| Crystal | Space group | Method | Result |
|---|---|---|---|
| Ca3TaNb2N6 | C2/m | r2SCAN meta-GGA | states at the Fermi level 0.38 per eV per atom |
| triclinic BaAg<sub>2</sub>GeTeS<sub>3</sub> | #1 | r2SCAN+rVV10 and r2SCAN | strongest infrared line 386 cm-1; strongest infrared line's intensity 355 km/mol; total infrared intensity 1916 km/mol; highest polar longitudinal frequency 404 cm-1 |
| hexagonal Pd<sub>2</sub>CuZn<sub>3</sub>Ga<sub>3</sub> | #189 | r2SCAN meta-GGA | formation energy -0.3 eV per atom |
| CsEu(BH4)3 | P21212 | HSE06 hybrid DFT | calculated band gap 3.4 eV |
| monoclinic LiUI<sub>6</sub> | #5 | r2SCAN+rVV10 | electron mass (along b) 7.5 m_e; electron mass (along a) 8.2 m_e |
| P-6m2 InSe(0001) on C2/c SrAl4O7(110), fit 2 | - | r2SCAN+rVV10 | work of separation 0.401 J/m²; shortest distance across 2.60 Å; interface dipole -0.301 eV |
| Ag3In2Sn | Cmcm | r2SCAN meta-GGA | electrons per atom (filled shells, Ag 4d) 9.8; band centre from the Fermi level (filled shells, Ag 4d) -5.18 eV; electrons per atom (filled shells, In 5s) 1.4; band centre from the Fermi level (filled shells, In 5s) -5.25 eV; electrons per atom (filled shells, In 5p) 2.1; band centre from the Fermi level (filled shells, In 5p) -3.13 eV |
| C14H10FNOS | P-1 | r2SCAN+rVV10 | energy above hull 245 meV/atom; cohesive energy 5.22 eV/atom; density 1.57 g/cm³ |